Calculated properties

As1 Ba1 Bi1 Mg2 (C2/m, No. 12) by PET-OMAD-S (machine-learned potential) => compression modulus 39 GPa
L10 PdCd by GGA-PBEsol => compression modulus 138 GPa